[r²SCAN] InSe (indium monoselenide) (I4/mmm, #139): ρ_calc = 6.43 g/cm³; vs lab value: InSe (phase not stated): density 5.55 g/cm³
[r²SCAN] Zr5GaBi (P21/m): ρ_calc = 7.72 g/cm³, decomposition energy (negative if stable) = 59 meV atom⁻¹, cohesive energy per atom = 5.19 eV per atom, electronic DOS g(EF) = 0.68 per eV per atom
[r²SCAN] yttrium aluminum nitride (YAl3N4) (Cm, #8): ρ_calc = 3.84 g/cm³, decomposition energy (negative if stable) = 276 meV atom⁻¹, cohesive energy per atom = 5.69 eV per atom
[GGA-PBEsol] Hf2WCo3AlGe2 (Pm): ρ_calc = 11.57 g/cm³, average nearest-neighbor distance = 2.479 Å, length of lattice vector a = 6.156 Å, b lattice parameter = 3.789 Å, c = 6.170 Å, conventional unit-cell parameter β = 117.5 degrees
[r2SCAN+rVV10] Zn2Sn2As3P (C2, #5): ρ_calc = 5.34 g/cm³, decomposition energy (negative if stable) = 2 meV atom⁻¹, cohesive energy per atom = 3.13 eV per atom
[r²SCAN] yttrium magnesium oxide (Y2MgO4) (Imm2, #44): ρ_calc = 4.81 g/cm³, decomposition energy (negative if stable) = 76 meV atom⁻¹, cohesive energy per atom = 6.58 eV per atom
[r²SCAN] Sr-Mg-Cu-Ga compound Sr2MgCu4Ga3 (P-4m2, #115): ρ_calc = 5.66 g/cm³
[HSE] SrCd2Br6 (C2/m): ρ_calc = 4.243 g/cm³, average nearest-neighbor distance = 2.746 Å, length of lattice vector a = 14.41 Å, b lattice parameter = 5.445 Å, c = 9.708 Å, conventional unit-cell parameter β = 125.6 degrees
[r²SCAN] MgScGa2 (P4/mmm): ρ_calc = 4.830 g/cm³, average nearest-neighbor distance = 2.918 Å, length of lattice vector a = 4.219 Å, c = 4.032 Å, ⟨d⟩ from the Ga site to its 12 NNs = 2.940 Å
[r²SCAN] CuAg (P6/mmm): ρ_calc = 8.623 g/cm³, average nearest-neighbor distance = 2.583 Å, length of lattice vector a = 5.104 Å, c = 4.390 Å, mean distance between the Ag site and its first-shell neighbors = 2.696 Å; vs lab value: CuAg (amorphous): density 9.75 g/cm³ (metallic glass)
[r²SCAN] beryllium silicide (Be3Si2) (P-3, #147): ρ_calc = 2.17 g/cm³, decomposition energy (negative if stable) = 107 meV atom⁻¹, cohesive energy per atom = 4.04 eV per atom, electronic DOS g(EF) = 0.11 per eV per atom
[r2SCAN+rVV10] příbramite (CuSbSe2) (Pnma): ρ_calc = 6.05 g/cm³, decomposition energy (negative if stable) = -10 meV atom⁻¹, cohesive energy per atom = 3.32 eV per atom
[r2SCAN+rVV10] a-Ti14.1Ta9.8Nb6.7O69.4 (remark: a learned potential made the glass): volumetric mass density = 5.345 g/cm³, elastic modulus (E) = 92.290 GPa, average number of nearest neighbors per cation = 5.475, average bond length = 1.942 Å, E_form = -3.083 eV per atom
[GGA-PBEsol] bismuth oxide (Bi3O) (P6_3/mcm, #193): ρ_calc = 11.54 g/cm³, average nearest-neighbor distance = 2.553 Å, length of lattice vector a = 6.097 Å, c = 5.749 Å, ⟨d⟩ from the Bi site to its 2 NNs = 2.553 Å
[r²SCAN] Mg3Zn12SiTe16 (I-4m2, #119): ρ_calc = 5.06 g/cm³, decomposition energy (negative if stable) = 71 meV atom⁻¹, cohesive energy per atom = 2.55 eV per atom
[r²SCAN] niobium vanadium nickel carbide (Nb6V3Ni3C2) (Imm2, #44): ρ_calc = 7.91 g/cm³, decomposition energy (negative if stable) = -6 meV atom⁻¹, cohesive energy per atom = 6.22 eV per atom, electronic DOS g(EF) = 0.60 per eV per atom